Q: What does PBEsol give for HgPb2Br4 (space group C2/m)?
A: The average electron effective mass is 0.20 m_e.

Q: What does r2SCAN+U give for CoPb2Rb3F9 (space group P-3m1, no. 164)?
A: The average electron effective mass is 16.00 m_e.

Task: estimate the r2SCAN+rVV10 result for C7H8CuN4S2 (space group P-1).
Answer: average electron effective mass 18.00 m_e

Q: What does PBEsol give for Ca3Al3Sn2TaO14 (space group P321)?
A: The average electron effective mass is 0.48 m_e.